First-principles data

Task: estimate the HSE06+BSE result for C3H5NS2 in P-1 (at 6 GPa).
Answer: lowest direct exciton binding energy 0.783 eV

Task: estimate the HSE06+BSE result for Ca2Ta2O7 in C2/m.
Answer: lowest direct exciton binding energy 1.648 eV, lowest optically allowed excitonic transition energy 4.867 eV and n(589 nm) with excitonic effects 1.926

Task: estimate the HSE06+BSE result for Na3ScF6 in Fm-3m.
Answer: lowest direct exciton binding energy 2.106 eV, lowest optically allowed excitonic transition energy 5.979 eV, threshold energy for strong absorption (10 per micrometer) 6.191 eV, optical reflectance for 589 nm light 3.769 % and n at 589 nm 1.482
Experimentally, Na3ScF6 (β, P21/c) has a refractive index of 1.368 (at 589 nm, in the basal plane).

Task: estimate the G0W0+BSE result for SnC2N2Se2 in P-1.
Answer: lowest direct exciton binding energy 0.480 eV and n(589 nm) with excitonic effects 2.577

Q: What does HSE06+BSE give for TeO2 in C2/c (+3% shear strain between [100] and [010]) (remark: doubtful: the k-points may have missed a band edge, or a crossing of bands)?
A: The lowest direct exciton binding energy is 0.877 eV.

Q: What does HSE06+BSE give for MgCN2 in P6_3/mmc (at 3 GPa)?
A: The lowest direct exciton binding energy is 1.187 eV and the n(589 nm) with excitonic effects is 1.897.

Task: estimate the HSE06+BSE result for WO2Cl2 in Cmcm.
Answer: lowest direct exciton binding energy 1.002 eV and lowest optically allowed excitonic transition energy 2.991 eV

Q: What does HSE06+BSE give for SrMgO4 in C2 (+1.5% biaxial strain in the (100) plane)?
A: The lowest direct exciton binding energy is 2.246 eV, the lowest optically allowed excitonic transition energy is 4.615 eV, the threshold energy for strong absorption (10 per micrometer) is 4.569 eV, the optical reflectance for 589 nm light is 8.983 % and the n at 589 nm is 1.856.

Q: What does HSE06+BSE give for scheelite-type BaMoO4 (+3% uniaxial strain along [100])?
A: The lowest direct exciton binding energy is 2.023 eV, the lowest optically allowed excitonic transition energy is 3.953 eV and the n(589 nm) with excitonic effects is 1.937.

Q: What does HSE06+BSE give for LiTlZrF6 in P312 (-3% biaxial strain in the (0001) plane)?
A: The lowest direct exciton binding energy is 1.826 eV, the lowest optically allowed excitonic transition energy is 4.986 eV and the n(589 nm) with excitonic effects is 1.712.

Task: estimate the HSE06+BSE result for SrSnP2O8 in C2/m.
Answer: lowest direct exciton binding energy 1.067 eV and n(589 nm) with excitonic effects 1.743

Q: What does G0W0+BSE give for C4H6N2Te2Ge in Pmmn (at 1 GPa)?
A: The lowest direct exciton binding energy is 1.199 eV, the lowest optically allowed excitonic transition energy is 3.726 eV and the n(589 nm) with excitonic effects is 1.899.

Task: estimate the G0W0+BSE result for cubic perovskite CsCaCl3 in Pm-3m.
Answer: lowest direct exciton binding energy 1.370 eV, lowest optically allowed excitonic transition energy 7.384 eV and n(589 nm) with excitonic effects 1.675
In experiments on it, the refractive index is 1.603 (at 589 nm).

Task: estimate the HSE06+BSE result for Ca3PbF8 in Pm-3m.
Answer: lowest direct exciton binding energy 1.441 eV, lowest optically allowed excitonic transition energy 5.643 eV and n(589 nm) with excitonic effects 1.683

Task: estimate the HSE06+BSE result for NO2 in P-1.
Answer: lowest direct exciton binding energy 3.953 eV

Task: estimate the HSE06+BSE result for YAlSbAsO8 in I-4m2 (on the lattice of YScSbAsO8).
Answer: lowest direct exciton binding energy 0.588 eV

Task: estimate the HSE06+BSE result for NaLaTi2O6 in C2/m (remark: doubtful).
Answer: lowest direct exciton binding energy 1.331 eV, lowest optically allowed excitonic transition energy 3.992 eV and n(589 nm) with excitonic effects 1.972

Task: estimate the HSE06+BSE result for BaSO4 in I41/amd.
Answer: lowest direct exciton binding energy 1.083 eV and n(589 nm) with excitonic effects 1.710
In the lab, BaSO4 (barite) shows a refractive index of 1.636 (single value listed for biaxial crystal).

Q: What does HSE06+BSE give for AgBF4 in Cmcm?
A: The lowest direct exciton binding energy is 3.017 eV.

Q: What does G0W0+BSE give for C8H10N2 in P2_1/c (at 2 GPa)?
A: The lowest direct exciton binding energy is 2.149 eV, the lowest optically allowed excitonic transition energy is 6.992 eV and the n(589 nm) with excitonic effects is 1.675.

Q: What does HSE06+BSE give for K2MgGeO4 in I-4?
A: The lowest direct exciton binding energy is 0.855 eV and the n(589 nm) with excitonic effects is 1.754.

Q: What does HSE06+BSE give for LiHBrI in Pm?
A: The lowest direct exciton binding energy is 0.617 eV, the lowest optically allowed excitonic transition energy is 4.054 eV and the n(589 nm) with excitonic effects is 2.073.

Task: estimate the HSE06+BSE result for SrO4Br2 in Ccce.
Answer: lowest direct exciton binding energy 2.157 eV

Task: estimate the HSE06+BSE result for LiLu2NbO6 in P2_1/c (+1.6% biaxial strain in the (010) plane) (remark: doubtful).
Answer: lowest direct exciton binding energy 0.984 eV, lowest optically allowed excitonic transition energy 4.505 eV and n(589 nm) with excitonic effects 2.178